DFT results

Crystal	Symmetry	Theory	ω_p [eV]	v_F,rms [×10⁵ m/s]	Product of electrical resistivity ρ and carrier mean free path λ [×10⁻¹⁶ Ω m²]	Lowest Drude plasma frequency [eV]	ω_p,max [eV]	Resistivity scaling figure of merit ρλ for the best axis [×10⁻¹⁶ Ω m²]
Pr2Rh3Si	R-3m	r2SCAN	4.61	5.50	13.2	4.01	5.62	9.37